With HSE06, we obtain for Cl_O-Va_O in m-zirconium dioxide (remark: shallow levels aren't counted) a lower limit of the stable charge-state range of -2 e.
Calculations on Cl_C-Va_C in 4H-silicon carbide with HSE06 (remark: Cl_C–v_C(-1) has rearranged away from the named sites; shallow levels aren't counted) yield a lower limit of the stable charge-state range of -1 e.
With HSE06, we obtain for Si_Al-Va_Al in θ-aluminum oxide (remark: shallow levels aren't counted) a lower limit of the stable charge-state range of -2 e.
With HSE06, we obtain for B_Si-Ti_Hf in hafnon (hafnium orthosilicate) (remark: shallow levels aren't counted) a lower limit of the stable charge-state range of -3 e.